First-principles data

Compound, Symmetry, Theory, EFG Vzz (Sr) [×10²¹ V/m²], Quadrupole asymmetry parameter for strontium, Magnitude of the Sr quadrupole coupling constant [MHz], Frequency of the uppermost Sr NQR line [MHz]
SrHgTc2O8 (strontium mercury technetium oxide), P-3m1, r2SCAN+rVV10, 2.45, 0.00, 18.1, 3.01